formula	symmetry	method	remark	result
La3PoI7	P3m1	r2SCAN+rVV10	-	energy above the ground-state hull 91 meV per atom; cohesive energy (E_coh) 3.95 eV per atom; ρ_calc 4.93 g/cm3; formation energy per atom including spin-orbit coupling -1.621 eV per atom
C8H14N6S2Zn	P-1, no. 2	r2SCAN+rVV10	-	energy above the ground-state hull 213 meV per atom; cohesive energy (E_coh) 4.31 eV per atom; ρ_calc 1.74 g/cm3
LiNpMo2O8	C2	r2SCAN+U	-	energy above the ground-state hull 36 meV per atom; ρ_calc 5.92 g/cm3
Na3Sm2YS6	C2/m, no. 12	r²SCAN	4f levels left out	energy above the ground-state hull 1 meV per atom; ρ_calc 3.86 g/cm3